| formula | space group | theory | remark | result |
|---|---|---|---|---|
| ordered PbZr0.5Ti0.5O3 | #38 | PBE | - | volume of the unit cell 281.2 Å³; number of atoms in the cell 20 |
| catangasite (calcium tantalum gallium silicate) | - | BLYP | - | unit-cell volume 302.2 Å³; number of formula units Z 1 |
| Hf2TiS6 | #12 | PBE+D3(BJ) | - | conventional cell volume 367.7 Å³; number of formula units Z 2 |
| FeB-type titanium monosilicide | #62 | PBEsol | - | unit cell volume 116.0 Å³; number of formula units Z 4 |
| Mg4Zn2In | #166 | PBEsol | - | unit-cell volume (hexagonal axes) 430.4 Å³; number of atoms in the cell 21 |
| BaLaGa4 | #71 | r²SCAN | - | cell volume V 314.2 Å³; number of formula units Z 2 |
| Cd12Ge17B8O58 | #81 | revTPSS | - | unit cell volume 1073 Å³; number of formula units Z 1 |
| PaSiN3 | #167 | r²SCAN | - | volume of the conventional unit cell (hexagonal axes, 30 atoms) 303.0 Å³ |
| Ag2In2SeSTe2 | P1 | PBEsol | - | cell volume V (8 atoms) 231.9 Å³ |
| brucite Mg(OH)2 | P-3m1 | r2SCANh | - | conventional cell volume (5 atoms) 39.80 Å³ |
| Li2CeCu2S4 | #12 | r²SCAN | - | unit cell volume 340.6 Å³; number of formula units Z 2 |
| Cu5TeS4 | #164 | r2SCAN+rVV10 | - | unit cell volume 1073 Å³; number of formula units Z 6 |
| CdCl2 | Pnnm | LDA | - | unit cell volume 140.9 Å³; number of atoms in the cell 6; volume per atom 23.48 Å³ |
| spinel Ni3O4 | - | r²SCAN | not the ground state; doubtful | unit cell volume (56 atoms) 518.1 Å³; volume per atom 9.251 Å³ |
| thallium bismuth disulfide (TlBiS2) | #166 | OFR2 | - | cell volume V (hexagonal axes) 317.9 Å³; number of formula units Z 3; volume per atom 26.49 Å³ |
| BaGdCuTe2Se | #63 | r2SCAN+rVV10 | - | unit cell volume 695.8 Å³; number of formula units Z 4 |
| Nb4Ir4Ga2BiSb | #82 | r²SCAN | - | unit-cell volume 462.0 Å³; number of atoms in the cell 24 |
| Zr2Ir | I4/mcm | r2SCAN+SOC | - | volume of the conventional unit cell 244.2 Å³; number of atoms in the cell 12; volume per atom 20.35 Å³ |
| PaMoO5 | C2/c | HSE06 | - | cell volume V 387.0 Å³; number of formula units Z 4 |
| SrMnVO5 | C2/c | r2SCAN+U | - | conventional cell volume (Z = 4) 415.7 Å³; volume per atom 12.99 Å³ |
| ordered IrIn0.2Ga0.8 | #123 | r²SCAN | - | conventional cell volume (10 atoms) 144.5 Å³ |
| orthorhombic CuFe2S3 | - | vdW-DF3-opt2 | - | cell volume V 418.8 Å³; number of formula units Z 4 |
| Zr2I5Cl | Amm2 | r2SCAN+D3(BJ) | - | volume of the unit cell (16 atoms) 599.8 Å³ |
| La6C2BiSb | #225 | HSE03 | - | volume of the unit cell (40 atoms) 1125 Å³ |